## Ta2CuAl5 [P4/mmm]
EAM (force field) results
unit-cell volume: 128.7 Å³
number of formula units Z: 1

## SbNO [Cc, no. 9]
optB86b-vdW results
unit-cell volume (12 atoms): 232.9 Å³

## PtGaSe₃ [P3̄m1, no. 164]
rev-vdW-DF2 results
unit-cell volume: 233.6 Å³
number of atoms in the cell: 10
volume per atom: 23.36 Å³

## Pb₃Zr₂TiO₉ [Pm, no. 6]
MACE-MPA-0 (machine-learned potential) results
unit-cell volume: 220.4 Å³
number of formula units Z: 1

## Mg₂Pd₃As [C2/m, no. 12]
SOGGA11 results
unit-cell volume: 194.4 Å³
number of formula units Z: 2
volume per atom: 16.20 Å³

## Zn₆S₃Te₂Se [P31m, no. 157]
GGA-PBE results
unit-cell volume (Z = 1): 284.5 Å³

## B2 AlRu
RPBE results
unit-cell volume: 27.66 Å³
number of formula units Z: 1

## CrB-type HfAl [Cmcm]
MS2 results
unit-cell volume: 148.4 Å³
number of atoms in the cell: 8
volume per atom: 18.55 Å³

## Hf2TiO6 [Pbcn]
r2SCANh results
unit-cell volume (Z = 4): 409.3 Å³
volume per atom: 11.37 Å³

## RuSn [Pm-3m]
HSE results
unit-cell volume: 32.54 Å³
number of atoms in the cell: 2
volume per atom: 16.27 Å³

## MoZn₉ [P3̄m1, no. 164]
r²SCAN results
unit-cell volume: 285.0 Å³
number of formula units Z: 2

## HfTaNbCu [F4̄3m, no. 216]
LDA results
unit-cell volume: 262.0 Å³
number of formula units Z: 4

## WSn₂ [Fddd, no. 70]
r²SCAN results
unit-cell volume: 1003 Å³
number of formula units Z: 16

## Sr₃Au₂O₆ [Amm2, no. 38]
r²SCAN results
unit-cell volume (22 atoms): 366.3 Å³
volume per atom: 16.65 Å³

## NiSi [Pmmn, no. 59]
GGA-PBEsol results
unit-cell volume: 45.17 Å³
number of formula units Z: 2
volume per atom: 11.29 Å³

## MgS [R3m, no. 160]
r2SCAN-L results
unit-cell volume (hexagonal axes): 400.5 Å³
number of formula units Z: 9

## Nb3Rh [Pm-3n]
mBEEF results
unit-cell volume (Z = 2): 133.6 Å³

## K₃Na₂LiAsP₁₇ [P1, no. 1]
HSE results
unit-cell volume (Z = 1): 630.5 Å³

## AcThPt₂ [R3̄m, no. 166]
r²SCAN results
unit-cell volume (hexagonal axes, Z = 3): 334.4 Å³
volume per atom: 27.87 Å³

## Al₅P₂As₃ [R3m, no. 160]
PET-MAD-S 1.6 (machine-learned potential) results
unit-cell volume (hexagonal axes, 30 atoms): 658.3 Å³
volume per atom: 21.94 Å³

## LaCoBN [P4/nmm, no. 129]
r²SCAN results
unit-cell volume (8 atoms): 102.1 Å³

## anti-B-sesquioxide-type Mg₃N₂
SOGGA11 results
unit-cell volume: 349.8 Å³
number of atoms in the cell: 30

## Ag₂PbSiS₄ [I4̄2m, no. 121]
r2SCAN+rVV10 results
unit-cell volume (Z = 2): 342.4 Å³

## HfMnGe [Pnma, no. 62]
r²SCAN results
unit-cell volume (Z = 4): 197.9 Å³

## Ti₇Nb₂N₉ [Fm3̄m, no. 225]
r²SCAN results
unit-cell volume (Z = 12): 2112 Å³
volume per atom: 9.780 Å³

## La2SiAs [Cmcm]
r2SCAN+rVV10 results
unit-cell volume (Z = 4): 449.3 Å³

## Cs2LiLuCl6 [R-3m]
SevenNet-l3i5 (machine-learned potential) results
unit-cell volume (hexagonal axes, 60 atoms): 1806 Å³

## In₂Al₃P₂As₃ [R3m, no. 160]
MACE-MPA-0 (machine-learned potential) results
unit-cell volume (hexagonal axes): 735.6 Å³
number of formula units Z: 3

## NaScCdF₆ [P3, no. 143]
GGA-PBEsol results
unit-cell volume: 99.01 Å³
number of atoms in the cell: 9

## InGaNSb [Pmm2]
SevenNet-0 (machine-learned potential) results
remark: doubtful: it relaxed to a cell whose proportions differ from the given one's by over 8%
unit-cell volume (4 atoms): 90.49 Å³

## FeCoNi [P3m1, no. 156]
GGA-PBEsol results
unit-cell volume: 31.91 Å³
number of atoms in the cell: 3
volume per atom: 10.64 Å³

## ZrInAl₂ [P4/mmm, no. 123]
GGA-PBEsol results
unit-cell volume (4 atoms): 73.85 Å³